DFT results

Calculations on monoclinic Bi2ScRhO6 (P2_1/c) with r2SCAN yield a bulk modulus of 178 GPa.
Calculations on tetragonal Pt5AgAs (P4/mmm) with r2SCAN yield a nearest-neighbour bond length d(Pt–As) of 2.52 Å and a nearest-neighbour bond length d(Pt–Ag) of 2.79 Å.
With HSE06, we obtain for the (100) surface plane of orthorhombic yttrium tungstate (Pbcn) (outermost layer O, subsurface O and WO, from the bulk band edges) a conduction band minimum below the vacuum level of 3.09 eV.
With r2SCAN and r2SCAN+rVV10, we obtain for monoclinic CsAuSe3 (C2/c) an optical permittivity ε_opt of 6.65, an ε_ionic of 2.58, a refr. index of 2.58, a birefringence Δn of 0.433, a reflectivity below the band gap of 0.195 and an electronic dipole polarizability of 24.2 Å³ per formula unit.
With r2SCAN, we obtain for tetragonal MoIr (P4/mmm) (remark: without LO-TO splitting) a highest phonon wavenumber at q = 0 (without LO–TO splitting) of 167 cm-1.
Calculations on trigonal CaMg2F6 (P-31m) (temperature: 300) with r2SCAN yield a c-axis κ_lat at 300 K from first-principles Boltzmann transport (r²SCAN) of 6.34 W m-1 K-1.
With r2SCAN, we obtain for orthorhombic Sr3Pt3Al2 (Pnma) a g(EF) of 0.30 per eV per atom.
With r2SCAN, we obtain for tetragonal ErRh2Ge2 (I4/mmm) a mean Bader atomic volume of erbium of 15.9 Å³, a mean Bader atomic volume of rhodium of 18.4 Å³ and a mean Bader atomic volume of germanium of 16.5 Å³.
When P3N5 (γ, Imm2) is measured, the density is 3.65 g/cm³. With r2SCAN, we obtain for α-P3N5 (C2/c) an E_above_hull of 0.0 meV/atom, an E_coh of 4.68 eV/atom and a mass per unit volume of 2.74 g/cm³.
With HSE06, we obtain for cubic LiCa4B3N6 (Im-3m) a theoretical energy gap of 3.35 eV.
With r2SCAN+rVV10, we obtain for Ba2ThUS6 (P21/c) an E_above_hull of 37 meV/atom, an E_coh of 5.77 eV/atom, a mass per unit volume of 5.39 g/cm³ and a formation energy E_f calculated with spin–orbit coupling (SOC) of -2.242 eV/atom.
Calculations on Rb2PdH6 (Fm-3m) with G0W0+BSE yield an EB of the lowest-lying direct exciton of 1.373 eV and an index of refraction at 589 nm (excitons included) of 1.765.